{"formula": "Cd6TiO8 (cadmium titanium oxide)", "sg": "Fm-3m, #225", "xc": "PBEsol", "remark": "doubtful: the gap is so narrow that the bands may be inverted", "hole effective mass (harmonic mean over directions) [m0]": 0.825}
{"formula": "ZnInAlSe4 (zinc indium aluminum selenide)", "sg": "I-4, #82", "xc": "MS1", "hole effective mass (harmonic mean over directions) [m0]": 0.407}
{"formula": "Ba3MgTa2S9 (barium magnesium tantalum sulfide)", "sg": "P-3m1, #164", "xc": "r2SCAN", "hole effective mass (harmonic mean over directions) [m0]": 0.588}
{"formula": "SrSbAsO6", "sg": "P312", "xc": "PBEsol", "remark": "doubtful", "hole effective mass (harmonic mean over directions) [m0]": 4.157}
{"formula": "RbCrS2O8", "sg": "P-3, #147", "case": "+3.6% shear deformation between [0001] and [1-100]", "xc": "r2SCAN", "remark": "doubtful", "hole effective mass (harmonic mean over directions) [m0]": 6.517}
{"formula": "Ba2CaSnSeS3", "sg": "Pm", "xc": "r2SCAN", "remark": "doubtful", "hole effective mass (harmonic mean over directions) [m0]": 0.579}
{"formula": "YGaI2Cl2", "sg": "P-1, #2", "case": "-1% (001) biaxial strain", "xc": "r2SCAN", "hole effective mass (harmonic mean over directions) [m0]": 0.756}
{"formula": "IrBiP (iridium bismuth phosphide)", "sg": "P21/c, #14", "xc": "r2SCAN", "remark": "doubtful: the gap is so narrow that the bands may be inverted", "hole effective mass (harmonic mean over directions) [m0]": 0.379}